According to GLLB-SC, orthorhombic indium monoiodide (Cmcm, No. 63) has a calculated minimum direct band gap of 1.682 eV.

At the DFT-HSE06 level, orthorhombic Na2NiP2 (Cmcm, No. 63) shows a calculated minimum direct band gap of 1.28 eV.

According to DFT-r2SCAN, rhombohedral CsF2Tl (R-3m, No. 166) has a ΔH_f of -2.33 eV atom⁻¹.

According to r²SCAN+U fit to orders, Monte Carlo, rhombohedral Ac2MnNiO6 (R-3, No. 148) has a Curie temperature T_C by total-energy mapping of 331 K.

In experiments on TiO2 (anatase, I41/amd) at ambient pressure, the electron mass is 1 m_e (smallest effective mass, slightly oxygen-deficient). At the GFN1-xTB (tight binding) level, anatase (titania) (at 7.5 GPa) (remark: doubtful) shows an electron effective mass of 0.96 m_0.

At the DFT (LDA) level, cubic Ba2H6Ni (Fm-3m, No. 225) shows a volume per atom of 12.6 Å³ per atom.

At the r²SCAN+U level, orthorhombic AlMgMnO4 (Imma, No. 74) shows a compression modulus of 176 GPa.

At the r²SCAN+rVV10 level, Ga2GeI2 (I-4m2) shows an E_hull (compound itself excluded from the hull) of -7 meV atom⁻¹.

According to r²SCAN+U, trigonal F9Fe2Sc (P-3m1, No. 164) has a maximum spin polarization of the current over all directions of 0.0 %, a maximum altermagnetic spin splitting of 0.00 eV and a mean altermagnetic spin-splitting energy ⟨ΔE⟩ of 0.000 eV.

According to PET-OMAD-S (machine-learned potential), NbTaVC2 (R3m) has a C44 of 92.26 GPa, a VRH Poisson's ratio of 0.292, a longitudinal acoustic velocity (polycrystalline average) of 6.183 km s⁻¹, an aggregate shear-wave velocity V_S of 3.350 km s⁻¹ and a θ_D^el of 490.1 K.

At the DFT-PBE level, trigonal BaIInO6 (P312, No. 149) shows a density of 5.26 g/cc, an E_hull (compound itself excluded from the hull) of -26 meV atom⁻¹ and a cohesive energy of the solid of 4.04 eV atom⁻¹.

At the DFT-PBEsol level, InAlSb2 (P-4m2) shows a calculated minimum direct band gap of 0.487 eV.